DFT results

## cubic perovskite strontium ferrate(IV)
r²SCAN+U results
reflectance (450 nm): 33 %
reflectance (550 nm): 24 %
reflectance (633 nm): 21 %
reflectance (650 nm): 20 %

## La3Hg2 (I4/mmm)
r²SCAN results
reflectance (450 nm): 61 %
reflectance (550 nm): 66 %
reflectance (633 nm): 65 %
reflectance (650 nm): 64 %

## BaSr2LaRh (P4/mmm)
r²SCAN results
reflectance (450 nm): 56 %
reflectance (550 nm): 50 %
reflectance (633 nm): 48 %
reflectance (650 nm): 48 %

## Sc6Co2Si (Immm)
r²SCAN results
reflectance (450 nm): 55 %
reflectance (550 nm): 54 %
reflectance (633 nm): 54 %
reflectance (650 nm): 55 %

## BaSrMgGa (F-43m)
r²SCAN results
reflectance (450 nm): 62 %
reflectance (550 nm): 67 %
reflectance (633 nm): 60 %
reflectance (650 nm): 59 %

## LaAu2Al (R-3m)
r²SCAN results
reflectance (450 nm): 47 %
reflectance (550 nm): 48 %
reflectance (633 nm): 56 %
reflectance (650 nm): 60 %

## elemental potassium (Im-3m)
r²SCAN results
reflectance (450 nm): 89 %
reflectance (550 nm): 92 %
reflectance (633 nm): 93 %
reflectance (650 nm): 94 %

## SrCaGa2N2 (P4mm)
r²SCAN results
reflectance (450 nm): 20 %
reflectance (550 nm): 31 %
reflectance (633 nm): 43 %
reflectance (650 nm): 45 %